DFT results

## shandite-type Rh₃In₂S₂
PET-OMat-S (machine-learned potential) results
bulk modulus K: 103 GPa

## La₅Y₃S₈ (R3̄m, #166)
r²SCAN results
bulk modulus K: 89 GPa

## Sc6Te3Se2S (C2/m)
r²SCAN results
bulk modulus K: 75 GPa

## ErMgPd (P6̄2m, #189)
r²SCAN results
bulk modulus K: 80 GPa

## TiIrBi (F4̄3m, #216)
LDA results
bulk modulus K: 161 GPa

## Chevrel-phase DyMo₆S₈
r²SCAN results
bulk modulus K: 97 GPa

## Al₅InAs₆ (P31m, #157)
r²SCAN results
bulk modulus K: 73 GPa

## CaMnCl₆ (R3̄, #148)
PET-OMat-S (machine-learned potential) results
bulk modulus K: 18 GPa

## Cr₄AgZnTe₈ (F4̄3m, #216)
r²SCAN results
bulk modulus K: 56 GPa

## CaLa₂P₂ (P4/mbm, #127)
r2SCAN+rVV10 results
bulk modulus K: 67 GPa

## ordered Al₀.₄Ga₀.₆N (Imm2, #44)
GGA-PBEsol results
bulk modulus K: 194 GPa

## SrSc2Pt2 (I4/mmm)
r²SCAN results
bulk modulus K: 84 GPa

## TiMnPt₆ (P4/mmm, #123)
r²SCAN results
bulk modulus K: 241 GPa

## SrIr₂B₂ (Fddd, #70)
r²SCAN results
bulk modulus K: 178 GPa

## Pd₆In₂As (P6̄2m, #189)
r²SCAN results
bulk modulus K: 142 GPa

## chalcopyrite zinc tin phosphide
r²SCAN results
bulk modulus K: 74 GPa
experimental value: bulk modulus = 69.4 GPa (chalcopyrite, 298 K)

## CrMnRu4 (Amm2)
r²SCAN results
bulk modulus K: 229 GPa

## KScGe2O6 (C2/c)
r²SCAN results
bulk modulus K: 101 GPa

## Ca₂AlNbO₆ (Fm3̄m, #225), fixed Sr₂AlNbO₆ cell
BEEF-vdW results
bulk modulus K: 140 GPa

## Sr₂Y₃Sn₄ (P2₁/c, #14)
r²SCAN results
bulk modulus K: 52 GPa

## ordered BaZn₀.₇₅Cd₀.₂₅OS (Cm, #8)
SevenNet-0+D3(BJ) (machine-learned potential) results
bulk modulus K: 58 GPa

## VSCl (P2₁/m, #11)
r2SCAN+rVV10 results
bulk modulus K: 35 GPa

## SrHfSb₂ (R3̄m, #166)
r2SCAN+rVV10 results
bulk modulus K: 59 GPa

## CaRh₂GeP (I4mm, #107)
r²SCAN results
bulk modulus K: 123 GPa